First-principles data

r²SCAN predicts that NbV₂C (space group Cmcm) has a formation energy of -0.41 eV per atom.
PBE+D3 predicts that LiCu₃TiS₄ (space group P4̄3m) has a formation energy of -0.82 eV per atom.
r2SCAN+rVV10 predicts that K₃Pr₂DyS₆ (space group C2/m) has a formation energy of -2.15 eV per atom.
BLYP predicts that zinc-blende copper monochloride (space group F4̄3m) has a formation energy of -0.50 eV per atom. In the lab, it shows a formation enthalpy of -137.2 kJ/mol.
r²SCAN predicts that La₁₁V₁₂O₃₆ (space group P1) has a formation energy of -3.25 eV per atom.
r²SCAN predicts that Rh₃InPbS₂ (space group R3̄m) has a formation energy of -0.55 eV per atom.
r²SCAN predicts that NaBiCd₂F₈ (space group I4/mmm) has a formation energy of -2.62 eV per atom.
PET-OMAD-S (machine-learned potential) predicts that Cu₁₂Al₃Ag (space group C2/m) (remark: doubtful) has a formation energy of -0.12 eV per atom.
MACE-MPA-0+D3(BJ) (machine-learned potential) predicts that HfZr₃Cl₈ (space group Cm) has a formation energy of -1.84 eV per atom.
r2SCAN+rVV10 gives CrIn₃₁Sn₁₆Se₁₆ (space group P2) a formation energy of -0.27 eV per atom.
GGA-PBEsol predicts that LuHgPb (space group P6₃/mmc) has a formation energy of -0.26 eV per atom.
RPA@r2SCAN gives LaAlTe₂ (space group Pm) a formation energy of -1.22 eV per atom.
r2SCAN+SOC predicts that SnSi₇C₃Ge₅ (space group R3m) (remark: doubtful: it includes the strain energy of another functional's geometry) has a formation energy of 0.33 eV per atom.
r²SCAN gives ScHf₄In (space group Cmmm) a formation energy of -0.15 eV per atom.
mBEEF gives Gd₂MoO₆ (space group I4̄2m) (remark: doubtful: it includes the strain energy of another functional's geometry) a formation energy of -3.13 eV per atom.
r2SCAN+rVV10 gives Na₂PmDyTe₄ (space group P2/m) a formation energy of -1.57 eV per atom.